With r2SCAN meta-GGA, we obtain for SrRu(BO3)2 (No. 148) an electron density-of-states effective mass of 10 m0, a CB effective density of states at 300 K of 8e+20 cm⁻³, a separation between the lowest conduction band and the next one of the same spin of 0.01 eV, a hole effective mass m_p* of 5.7 m0, a hole density-of-states effective mass of 6.3 m0 and a valence band effective density of states N_v at 300 K of 4e+20 cm⁻³.
With r2SCAN+rVV10, we obtain for KLuTe2 (No. 194) an electron density-of-states effective mass of 1.3 m0, a CB effective density of states at 300 K of 3.7e+19 cm⁻³, an energy offset of the second conduction band from the first of 0.18 eV, a hole effective mass m_p* of 0.56 m0, a hole density-of-states effective mass of 1.5 m0 and a valence band effective density of states N_v at 300 K of 4.4e+19 cm⁻³.
Calculations on Sr2MnO4 (No. 14) with r2SCAN+U yield an electron density-of-states effective mass of 4.4 m0, a CB effective density of states at 300 K of 2.3e+20 cm⁻³, a separation between the lowest conduction band and the next one of the same spin of 0.00 eV, a hole effective mass m_p* of 19 m0, a hole density-of-states effective mass of 12 m0 and a valence band effective density of states N_v at 300 K of 1.1e+21 cm⁻³.
Calculations on Na4MnN3 (No. 15) with r2SCAN meta-GGA yield an electron density-of-states effective mass of 20 m0, a CB effective density of states at 300 K of 2.2e+21 cm⁻³, an energy offset of the second conduction band from the first of 0.00 eV, a hole effective mass m_p* of 4.0 m0, a hole density-of-states effective mass of 11 m0 and a valence band effective density of states N_v at 300 K of 9e+20 cm⁻³.